{"formula": "Ba3Au3Al", "sg": "C2/m", "xc": "r2SCAN", "plasma energy ħω_p [eV]": 2.41, "rms band velocity at the Fermi level [×10⁵ m/s]": 3.35, "bulk resistivity × electron mean free path [×10⁻¹⁶ Ω m²]": 30.8, "lowest plasma frequency ωp [eV]": 1.72, "plasma frequency along the direction where it is highest [eV]": 2.92, "ρλ along the most favorable axis [×10⁻¹⁶ Ω m²]": 22.9}
{"formula": "Mg8Ni2In3", "sg": "Cmmm", "xc": "r2SCAN", "plasma energy ħω_p [eV]": 4.93, "rms band velocity at the Fermi level [×10⁵ m/s]": 7.25, "bulk resistivity × electron mean free path [×10⁻¹⁶ Ω m²]": 15.5, "lowest plasma frequency ωp [eV]": 3.60, "plasma frequency along the direction where it is highest [eV]": 5.65, "ρλ along the most favorable axis [×10⁻¹⁶ Ω m²]": 12.4}